Computed values

ordered CoGe0.5Si0.5 [P21] was studied in r2SCAN meta-GGA, where its plasma frequency ωp equals 0.93 eV, its Fermi velocity vF (rms) equals 1.45 ×10⁵ m/s, its ρ0 × λ equals 94.2 ×10⁻¹⁶ Ω m², its ħω_p,min equals 0.91 eV, its largest principal plasma frequency equals 0.95 eV and its ρ × λ (best axis) equals 88.2 ×10⁻¹⁶ Ω m². Within r2SCAN meta-GGA, Sr3Rh4Zn4 [I-43m] is found to have a plasma frequency ωp of 0.71 eV, a Fermi velocity vF (rms) of 2.23 ×10⁵ m/s and a ρ0 × λ of 233 ×10⁻¹⁶ Ω m². Within r2SCAN meta-GGA, ZrCo4Sn [F-43m] is found to have a plasma frequency ωp of 2.02 eV, a Fermi velocity vF (rms) of 1.40 ×10⁵ m/s, a ρ0 × λ of 18.5 ×10⁻¹⁶ Ω m² and a degree of transport spin polarisation of -64 %. TiV2As3 [Pmc21] was studied in r2SCAN meta-GGA, where its plasma frequency ωp equals 1.18 eV, its Fermi velocity vF (rms) equals 1.75 ×10⁵ m/s, its ρ0 × λ equals 69.8 ×10⁻¹⁶ Ω m², its ħω_p,min equals 0.44 eV, its largest principal plasma frequency equals 1.56 eV and its ρ × λ (best axis) equals 42.1 ×10⁻¹⁶ Ω m². Within r2SCAN meta-GGA, Sr2Au [Pnnm] is found to have a plasma frequency ωp of 3.22 eV, a Fermi velocity vF (rms) of 5.44 ×10⁵ m/s, a ρ0 × λ of 26.5 ×10⁻¹⁶ Ω m², a ħω_p,min of 2.73 eV, a largest principal plasma frequency of 3.48 eV and a ρ × λ (best axis) of 23.3 ×10⁻¹⁶ Ω m². Ba2Au5Zn5 [Amm2] was studied in r2SCAN meta-GGA, where its plasma frequency ωp equals 3.66 eV, its Fermi velocity vF (rms) equals 5.07 ×10⁵ m/s, its ρ0 × λ equals 20.6 ×10⁻¹⁶ Ω m², its ħω_p,min equals 3.06 eV, its largest principal plasma frequency equals 4.35 eV and its ρ × λ (best axis) equals 15.4 ×10⁻¹⁶ Ω m². Within r2SCAN meta-GGA, BaCaAu3 [Cmcm] is found to have a plasma frequency ωp of 3.54 eV, a Fermi velocity vF (rms) of 5.70 ×10⁵ m/s, a ρ0 × λ of 24.2 ×10⁻¹⁶ Ω m², a ħω_p,min of 3.24 eV, a largest principal plasma frequency of 4.03 eV and a ρ × λ (best axis) of 18.4 ×10⁻¹⁶ Ω m². LaPt2As2 [I4/mmm] was studied in r2SCAN meta-GGA, where its plasma frequency ωp equals 5.33 eV, its Fermi velocity vF (rms) equals 6.68 ×10⁵ m/s, its ρ0 × λ equals 12.4 ×10⁻¹⁶ Ω m², its ħω_p,min equals 3.91 eV, its largest principal plasma frequency equals 5.92 eV and its ρ × λ (best axis) equals 10.6 ×10⁻¹⁶ Ω m². Nb5Ru6Sb [Immm] was studied in r2SCAN meta-GGA, where its plasma frequency ωp equals 2.96 eV, its Fermi velocity vF (rms) equals 2.89 ×10⁵ m/s, its ρ0 × λ equals 17.2 ×10⁻¹⁶ Ω m², its ħω_p,min equals 1.98 eV, its largest principal plasma frequency equals 3.50 eV and its ρ × λ (best axis) equals 11.9 ×10⁻¹⁶ Ω m². Within r2SCAN meta-GGA, V2CrNi [P4/mmm] is found to have a plasma frequency ωp of 3.67 eV, a Fermi velocity vF (rms) of 3.40 ×10⁵ m/s, a ρ0 × λ of 13.4 ×10⁻¹⁶ Ω m², a ħω_p,min of 3.26 eV, a largest principal plasma frequency of 3.86 eV and a ρ × λ (best axis) of 11.9 ×10⁻¹⁶ Ω m². Within r2SCAN meta-GGA, Np2AsN2 [P-3m1] is found to have a plasma frequency ωp of 1.72 eV, a Fermi velocity vF (rms) of 1.82 ×10⁵ m/s, a ρ0 × λ of 32.8 ×10⁻¹⁶ Ω m², a ħω_p,min of 1.43 eV, a largest principal plasma frequency of 1.85 eV and a ρ × λ (best axis) of 29.8 ×10⁻¹⁶ Ω m². Within r2SCAN meta-GGA, Nb10Ge6P [P-31m] is found to have a plasma frequency ωp of 2.62 eV, a Fermi velocity vF (rms) of 2.94 ×10⁵ m/s, a ρ0 × λ of 23.3 ×10⁻¹⁶ Ω m², a ħω_p,min of 2.61 eV, a largest principal plasma frequency of 2.64 eV and a ρ × λ (best axis) of 22.2 ×10⁻¹⁶ Ω m². Within r2SCAN meta-GGA, MgAg3Ga6 [Cmc21] is found to have a plasma frequency ωp of 4.83 eV, a Fermi velocity vF (rms) of 7.26 ×10⁵ m/s, a ρ0 × λ of 16.2 ×10⁻¹⁶ Ω m², a ħω_p,min of 3.94 eV, a largest principal plasma frequency of 5.34 eV and a ρ × λ (best axis) of 13.6 ×10⁻¹⁶ Ω m². Yb4Rh7Ge6 [Im-3m] was studied in r2SCAN meta-GGA, where its plasma frequency ωp equals 1.89 eV, its Fermi velocity vF (rms) equals 1.22 ×10⁵ m/s, its ρ0 × λ equals 27.4 ×10⁻¹⁶ Ω m² and its degree of transport spin polarisation equals 31 %. Within r2SCAN meta-GGA, La2Pt6Al [P-3m1] is found to have a plasma frequency ωp of 3.73 eV, a Fermi velocity vF (rms) of 6.21 ×10⁵ m/s, a ρ0 × λ of 22.9 ×10⁻¹⁶ Ω m², a ħω_p,min of 3.54 eV, a largest principal plasma frequency of 4.08 eV and a ρ × λ (best axis) of 19.1 ×10⁻¹⁶ Ω m². Sr3Pd3Sn [Cmcm] was studied in r2SCAN meta-GGA, where its plasma frequency ωp equals 2.75 eV, its Fermi velocity vF (rms) equals 3.91 ×10⁵ m/s, its ρ0 × λ equals 28.0 ×10⁻¹⁶ Ω m², its ħω_p,min equals 1.56 eV, its largest principal plasma frequency equals 3.55 eV and its ρ × λ (best axis) equals 18.9 ×10⁻¹⁶ Ω m².